DFT results

Q: What does DFT-r2SCAN give for HfTi5C5 in C2/m?
A: The imaginary part of the interband dielectric function at 0.5 eV is 35, the imaginary part of the interband dielectric function at 0.75 eV is 23, the imaginary part of the interband dielectric function at 1 eV is 25, the imaginary part of the interband dielectric function at 1.25 eV is 23, the imaginary part of the interband dielectric function at 1.5 eV is 25 and the imaginary part of the interband dielectric function at 2 eV is 16.

Task: estimate the r2SCAN+rVV10 shifted to the HSE06 gap result for C8H2Cu2N12O in C2/c, #15.
Answer: n∞ 1.76, high-frequency dielectric constant 3.11, optical constant n at 589 nm 1.80, double refraction at long wavelengths 0.228, refractive-index anisotropy at 589 nm 0.251 and Abbe number 30

Task: estimate the r2SCAN+U result for KAg2UCl8 in P-1, #2.
Answer: saturation magnetization 0.031 T

Task: estimate the DFT-r2SCAN result for NaNpS2 in I41/amd, #141.
Answer: VB effective density of states at room temperature 3.7e+19 cm^-3, E(VB) − E(VB−1) in the spin channel of the valence-band maximum 0.07 eV and energy separation between the spin-up and spin-down valence-band maxima 2.17 eV

Q: What does r2SCAN + SOC give for Rb2Ce(BO3)2 in R-3m, #166?
A: The hole-band spin splitting is 0.00 meV, the α (VB spin splitting) is 0.00 eV Å, the conduction-electron spin splitting is 0.00 meV and the conduction band spin splitting parameter αc is 0.00 eV Å.

Q: What does r2SCAN+rVV10 give for RaLaCuTe3 in Cmcm?
A: The energy above hull (E_hull) is 0.0 meV/atom, the cohesive energy of the solid is 4.42 eV atom⁻¹, the theoretical density is 6.58 g/cm3 and the formation energy per atom including spin-orbit coupling is -1.488 eV atom⁻¹.

Q: What does DFT-r2SCAN give for Sr2Au3Ga in Fmmm, #69?
A: The width of the hyperbolic region is 0.00 eV and the average interband ε₂ between 800 and 2500 nm is 22.

Q: What does r2SCAN+rVV10 with HSE06 band edges give for the PdTe2/1L-GaSe contact (remark: this method failed a lab check: a barrier's change between two contacts, against spectra)?
A: The n-type SBH is 1.29 eV and the p-type SBH is 1.69 eV.

Task: estimate the DFT-HSE06 result for a (111)-oriented surface of Pd2Ni6N in Fm-3m, #225 (12.7 Å slab).
Answer: electronic density of states near the Fermi level (within about 0.2 eV) 0.722 states/eV per atom

Q: What does DFT-r2SCAN give for Sr3SnRuO7 in I4mm, #107?
A: The magnetic ordering temperature in the mean-field approximation is 462 K, the θCW is 462 K and the energy span of the magnon dispersion is 361 meV.

Q: What does DFT-r2SCAN give for BaNi2As4 in I4/mmm?
A: The D(EF) is 0.39 per eV per atom.

Q: What does DFT-HSE06 give for Cu2CdSiSe4 in I-42m, #121?
A: The computed smallest valence-to-conduction band separation at the same k-point is 1.52 eV and the bandgap calculated with spin–orbit coupling (SOC) is 1.44 eV.

Q: What does PET-OMat-S (machine-learned potential) give for Au6Cu2Zn in Fmmm, #69 (remark: without LO-TO splitting)?
A: The highest phonon wavenumber at q = 0 (without LO–TO splitting) is 179 cm⁻¹.

Q: What does DFT-r2SCAN give for ScAg4Sn in P6/mmm, #191?
A: The E_f is -0.14 eV atom⁻¹.

Q: What does DFT-r2SCAN give for Hf6PtSb2 in P-62m, #189?
A: The bulk modulus is 137 GPa.

Q: What does DFT-r2SCAN give for BaMgF4 in Cmcm, #63?
A: The hole effective mass along the a axis is 4.1 m0, the c-axis hole effective mass is 14 m0 and the hole effective mass along b is 19 m0.

Task: estimate the r2SCAN+rVV10 result for Ta2WTe6 in C2/m, #12.
Answer: DOS at EF with SOC 0.24 per eV per atom

Q: What does DFT-r2SCAN give for Ca2SnGeN4 in Pmn21?
A: The hole effective mass along the a axis is 1.7 m0, the hole effective mass along b is 6.4 m0 and the c-axis hole effective mass is 8.9 m0.

Task: estimate the r2SCAN+U shifted to the HSE06 gap result for NiNbO4 in P2/c, #13.
Answer: n∞ 2.89, high-frequency dielectric constant 8.34, optical constant n at 589 nm 3.83, double refraction at long wavelengths 0.627, refractive-index anisotropy at 589 nm 0.986 and direct-transition absorption onset at α = 1 × 10⁴ cm⁻¹ 1.86 eV

Task: estimate the r2SCAN + SOC result for BaCaAuN in Cmcm, #63.
Answer: hole-band spin splitting 0.00 meV, α (VB spin splitting) 0.00 eV Å, conduction-electron spin splitting 0.00 meV and conduction band spin splitting parameter αc 0.00 eV Å

Task: estimate the DFT-r2SCAN result for Li2PaIrO6 in R-3, #148.
Answer: energy above hull (E_hull) 71 meV/atom, cohesive energy of the solid 5.65 eV atom⁻¹, theoretical density 7.67 g/cm3 and formation energy per atom including spin-orbit coupling -2.309 eV atom⁻¹

Q: What does DFT-r2SCAN give for 9R-BaSiO3?
A: The hole Fröhlich coupling constant is 4.5 and the electron Fröhlich coupling constant is 2.1.

Task: estimate the DFT-r2SCAN result for Br_Se (next to 4 Zn) in ordered Cd0.5Zn0.5S0.25Se0.75 in R3m, #160 (on 1 of 12 sublattice sites).
Answer: unit-cell parameter a 4.133 angstrom, lattice constant c 41.09 angstrom, average bond length at the dopant site (4 nearest neighbors) 2.728 angstrom and ΔV_atom/V_atom 1.981 %

Task: estimate the SevenNet-l3i5+D3(BJ) (machine-learned potential) result for ScAl2CNO in R-3m, #166 (+1.5% axial strain in the [11-20] direction).
Answer: softest optical mode frequency at q = 0 (negative if unstable) 106.9 cm⁻¹

Task: estimate the DFT-r2SCAN result for the (110) surface of MgPd2PtO6 in Cmmm (ending in O over PdPt).
Answer: work function 5.02 eV

Task: estimate the DFT-r2SCAN result for Ca3Y in P4/nmm, #129.
Answer: logarithmic derivative of the magnetic moment with respect to volume 0.75 and bulk modulus B 21.4 GPa

Q: What does r2SCAN+rVV10 give for Pt5Te6 in R-3m?
A: The computed bandgap is 0.00 eV.

Task: estimate the r2SCAN+rVV10 result for CH6N6O in P21/c, #14.
Answer: electron occupation of the 2p subshell per nitrogen atom 3.5 and DOS-weighted average of E − E_VBM over occupied N 2p states -5.24 eV

Q: What does HSE06+D3(BJ) give for MgSn3Zn2O6 in Cm?
A: The computed largest energy gap near the Fermi level is 2.873 eV and the computed E_gap (HOMO-LUMO) is 2.873 eV.

Task: estimate the DFT-r2SCAN result for Hf3CuZn2 in P4/mmm, #123.
Answer: shortest Hf–Cu bond length 2.80 angstrom and shortest Hf–Zn bond length 2.84 angstrom

Q: What does DFT-r2SCAN give for C15 ScAl2 in Fd-3m, #227?
A: The nearest-neighbour spacing d(Al–Al) is 2.67 angstrom and the shortest Sc–Al bond length is 3.13 angstrom.

Task: estimate the r2SCAN+U and HSE06 result for Ca2Mn2Si4O11(OH)4·2H2O in C2, #5.
Answer: elastic tensor component C44 41.0 GPa, elastic tensor component C55 55.5 GPa, elastic tensor component C66 39.7 GPa, elastic tensor component C15 -24.4 GPa, elastic tensor component C25 -10.7 GPa and elastic tensor component C35 -14.2 GPa